In experiments on LaNi5 (P6/mmm), the formation enthalpy is -161.4 kJ/mol (298 K, Al solution calorimetry). We ran revPBE on CaCu5-type LaNi5 [P6/mmm] and found that its E_f is -0.3 eV per atom. When BaCaMg4Sb4 [Cmme] (2 + 2 superlattice) is calculated with PET-OMat-S (machine-learned potential), the E_f is -0.6 eV per atom. Experimentally, Dy2O3 (Ia-3) has a formation enthalpy of -1863.1 kJ/mol (298 K). We ran DFT-r2SCAN on Dy2O3 [Ia-3] and found that its E_f is -3.9 eV per atom. When SrLa2F8 [Cm] is calculated with DFT-r2SCAN, the E_f is -4.4 eV per atom.